{"formula": "Hf2MoGa", "sg": "P4/mmm, tetragonal", "xc": "r2SCAN meta-GGA", "plasma frequency [eV]": 4.57, "rms Fermi velocity [×10⁵ m/s]": 5.71, "resistivity times mean free path [×10⁻¹⁶ Ω m²]": 13.8, "lowest plasma frequency [eV]": 4.18, "highest plasma frequency [eV]": 5.27, "resistivity times mean free path along best axis [×10⁻¹⁶ Ω m²]": 10.7}
{"formula": "P2Se3", "sg": "P21/c", "xc": "HSE06+D3", "calculated least direct gap [eV]": 2.46, "density [g/cm³]": 4.32, "energy above competing phases [meV/atom]": -10}
{"formula": "magnesium monoxide (MgO)", "case": "pair made of O-site N and O-site F (NO–FO)", "xc": "HSE06 hybrid DFT", "net spin moment (charge +2) [μB]": 2, "net spin moment (charge +1) [μB]": 1, "net spin moment (charge 0) [μB]": 0}
{"formula": "strontium metaphosphate (SrP2O6)", "sg": "P21/c, monoclinic", "case": "free holes", "xc": "HSE06 + spin-orbit coupling", "remark": "The holes are so heavy that they may hop rather than move in bands, which the calculation assumes", "highest power factor over relaxation time (300 K) [×10¹⁰ W/(m K² s)]": 4.2, "highest power factor over relaxation time (600 K) [×10¹⁰ W/(m K² s)]": 4.0, "highest power factor over relaxation time (900 K) [×10¹⁰ W/(m K² s)]": 3.5}
{"formula": "ZrSn2S5Se", "sg": "P3m1", "xc": "PET-OMat-S+D3(BJ) (machine-learned potential)", "volume [Å³/atom]": 22.9}
{"formula": "C15 GdCo2", "xc": "r2SCAN meta-GGA", "elongation of the equilibrium shape": 1, "flatness of the equilibrium shape": 1, "share of the equilibrium shape on its main form of face [%]": 41, "mean surface energy of the equilibrium shape [J/m²]": 1.408, "formation energy of a 5 nm particle [eV per atom]": 0.087, "sphericity of the equilibrium shape": 0.97}
{"formula": "Mg2Pt3Cu", "sg": "Cmmm, orthorhombic", "xc": "r2SCAN meta-GGA", "unscreened plasma energy of free electrons [eV]": 6.43, "least unscreened plasma energy over polarisations [eV]": 6.20, "lowest plasmon [eV]": 16.84, "plasmonic quality −ε1/ε2 at 633 nm": 0.32, "sunlight absorbed by an opaque piece [%]": 34, "daylight through a 10 nm film [%]": 27}
{"formula": "ZrTiVN3", "sg": "P3m1, trigonal", "xc": "r2SCAN meta-GGA", "lattice constant a [Å]": 3.067, "lattice constant c [Å]": 7.421, "density [g/cm³]": 6.372, "mean distance to the nearest neighbour [Å]": 2.136, "shortest distance from N to its first shell of neighbours [Å]": 2.103, "longest distance from N to its first shell of neighbours [Å]": 2.252}
{"formula": "a-Hf22.3Si8.7Zr2.3O66.7", "xc": "r²SCAN+rVV10", "remark": "a learned potential made the glass", "harmonic heat capacity (100 K) [J/(g K)]": 0.132, "harmonic heat capacity (150 K) [J/(g K)]": 0.197, "harmonic heat capacity (200 K) [J/(g K)]": 0.250, "harmonic heat capacity (250 K) [J/(g K)]": 0.291, "harmonic heat capacity (300 K) [J/(g K)]": 0.323, "harmonic heat capacity (400 K) [J/(g K)]": 0.365}
{"formula": "K3MgTiBr9", "sg": "P63, hexagonal", "xc": "r²SCAN with independent particles and HSE06's gap, where absorption reaches 1 per μm", "remark": "by direct transitions alone, 0.14 eV above the indirect gap", "photon energy at which absorption reaches 1 per μm [eV]": 2.94}
{"formula": "BaCu5Ga2", "sg": "Immm, orthorhombic", "xc": "r2SCAN meta-GGA", "reflectance (450 nm) [%]": 55, "reflectance (550 nm) [%]": 69, "reflectance (633 nm) [%]": 79, "reflectance (650 nm) [%]": 80}
{"formula": "BaMgOPo", "sg": "P63mc, hexagonal", "case": "biaxial ε∥ = +2%, (0001) plane", "xc": "PET-MAD-S 1.6 (machine-learned potential)", "energy relative to the unstrained cell [meV/atom]": 6.039, "mean in-plane stress, positive in tension [GPa]": 1.687}